LDA run on InSe (indium(II) selenide) in Pnnm, #58 (remark: doubtful: it relaxed to a cell whose proportions differ from the given one's by over 8%) finished: volume of the unit cell (8 atoms) = 195.7 Å³
r2SCAN run on HfTiWC₂ in R3m, #160 finished: conventional cell volume (hexagonal axes) = 187.7 Å³, number of formula units Z = 3
r2SCAN+D3(BJ) run on V₂Se in P4/nmm, #129 finished: unit cell volume (6 atoms) = 92.80 Å³, volume per atom = 15.47 Å³
PBE run on Y2ScInN4 in R-3m finished: unit cell volume (hexagonal axes) = 323.7 Å³, number of atoms in the cell = 24
r2SCAN run on kesterite Ag₂ZnSnTe₄ finished: unit cell volume (Z = 2) = 514.7 Å³
r2SCAN+rVV10 run on BaHgBr6 in P2/m finished: conventional cell volume = 289.8 Å³, number of formula units Z = 1, volume per atom = 36.22 Å³
r2SCAN run on PtNi₃Ge₂ in P4mm, #99 finished: unit cell volume (6 atoms) = 77.65 Å³
MACE-MPA-0 (machine-learned potential) run on In3GaTe2Se2 in C2 finished: volume of the conventional unit cell = 511.0 Å³, number of formula units Z = 2
r2SCAN run on Ba₂PdAu in P2₁/m, #11 finished: unit cell volume (8 atoms) = 258.2 Å³
r2SCAN+D3(BJ) run on BiSI (bismuth thioiodide) in P3m1, #156 finished: volume of the unit cell (3 atoms) = 98.44 Å³
r2SCAN run on Na₄BaPd₃F₁₂ in Im3̄, #204 finished: volume of the conventional unit cell = 544.4 Å³, number of atoms in the cell = 40
r2SCAN run on Hf₃Ta₂C₅ in R3̄m, #166 finished: cell volume V (hexagonal axes) = 356.1 Å³, number of atoms in the cell = 30
HSE06 run on CuInW₂O₈ in C2/c, #15 finished: unit cell volume (48 atoms) = 568.3 Å³
r2SCAN run on VAu4 in C2/m finished: unit cell volume (10 atoms) = 170.1 Å³, volume per atom = 17.01 Å³
r2SCAN+U run on NiGaO₃ in R3c, #161 finished: volume of the unit cell (hexagonal axes, Z = 6) = 281.7 Å³, volume per atom = 9.390 Å³
rev-vdW-DF2 run on BSb (boron antimonide) in Fmm2, #42 (remark: doubtful) finished: cell volume V (8 atoms) = 188.4 Å³